Computed values

According to r2SCAN meta-GGA, Au2CuAl intermetallic (space group #8) has a cell volume V of 121.6 Å³, a number of formula units Z of 2 and a volume per atom of 15.20 Å³.
According to PET-MAD-S 1.6 (machine-learned potential), scandium aluminum nitride (Sc2AlN3) (space group #71) has a conventional cell volume of 124.2 Å³ and a number of formula units Z of 2.
According to r2SCAN meta-GGA, LaMo2Ge2C (space group #123) has a volume of the conventional unit cell of 102.0 Å³ and a number of atoms in the cell of 6.
According to BEEF-vdW, ScTa3 intermetallic (space group #225) has a unit cell volume (Z = 4) of 305.5 Å³ and a volume per atom of 19.09 Å³.